Calculated properties

At the r2SCAN meta-GGA level, monoclinic HfS$_{2}$ [P2$_{1}$/m] shows a vib. entropy (50 K) of 8.4 J/(mol K), a vib. entropy (100 K) of 26.1 J/(mol K), a vib. entropy (200 K) of 60.3 J/(mol K), a vib. entropy (298 K) of 85.8 J/(mol K), a vib. entropy (600 K) of 135.0 J/(mol K) and a vib. entropy (1000 K) of 172.8 J/(mol K).
At the r2SCAN+rVV10 level, tetragonal CsMgSb [P4/nmm] shows a vib. entropy (50 K) of 25.5 J/(mol K), a vib. entropy (100 K) of 58.5 J/(mol K), a vib. entropy (200 K) of 102.9 J/(mol K), a vib. entropy (298 K) of 131.4 J/(mol K), a vib. entropy (600 K) of 182.7 J/(mol K) and a vib. entropy (1000 K) of 220.5 J/(mol K).
At the r2SCAN meta-GGA level, monoclinic CaSeO$_{3}$ [P2$_{1}$/c] shows a vib. entropy (50 K) of 7.5 J/(mol K), a vib. entropy (100 K) of 29.0 J/(mol K), a vib. entropy (200 K) of 73.5 J/(mol K), a vib. entropy (298 K) of 109.0 J/(mol K), a vib. entropy (600 K) of 184.0 J/(mol K) and a vib. entropy (1000 K) of 244.5 J/(mol K).
At the r2SCAN meta-GGA level, orthorhombic Ca$_{5}$Sn$_{2}$P$_{6}$ [Pbam] shows a vib. entropy (50 K) of 32 J/(mol K), a vib. entropy (100 K) of 121 J/(mol K), a vib. entropy (200 K) of 282 J/(mol K), a vib. entropy (298 K) of 398 J/(mol K), a vib. entropy (600 K) of 615 J/(mol K) and a vib. entropy (1000 K) of 779 J/(mol K).
According to r2SCAN meta-GGA, hexagonal La$_{7}$Pd$_{3}$ [P6$_{3}$mc] has a vib. entropy (50 K) of 120 J/(mol K), a vib. entropy (100 K) of 259 J/(mol K), a vib. entropy (200 K) of 422 J/(mol K), a vib. entropy (298 K) of 520 J/(mol K), a vib. entropy (600 K) of 693 J/(mol K) and a vib. entropy (1000 K) of 820 J/(mol K).
At the r2SCAN+rVV10 level, tetragonal MgHg$_{2}$CdSe$_{4}$ [I$\bar{4}$2m] shows a vib. entropy (50 K) of 84.0 J/(mol K), a vib. entropy (100 K) of 165.6 J/(mol K), a vib. entropy (200 K) of 280.8 J/(mol K), a vib. entropy (298 K) of 355.2 J/(mol K), a vib. entropy (600 K) of 491.2 J/(mol K) and a vib. entropy (1000 K) of 592.8 J/(mol K).
At the r2SCAN+rVV10 level, CdAs2 [P41212] shows a vib. entropy (50 K) of 19.2 J/(mol K), a vib. entropy (100 K) of 46.5 J/(mol K), a vib. entropy (200 K) of 87.9 J/(mol K), a vib. entropy (298 K) of 115.5 J/(mol K), a vib. entropy (600 K) of 166.2 J/(mol K) and a vib. entropy (1000 K) of 204.3 J/(mol K).
At the r2SCAN meta-GGA level, tetragonal Ta$_{4}$Fe$_{4}$Si$_{7}$ [I4/mmm] shows a vib. entropy (50 K) of 20 J/(mol K), a vib. entropy (100 K) of 88 J/(mol K), a vib. entropy (200 K) of 240 J/(mol K), a vib. entropy (298 K) of 360 J/(mol K), a vib. entropy (600 K) of 602 J/(mol K) and a vib. entropy (1000 K) of 788 J/(mol K).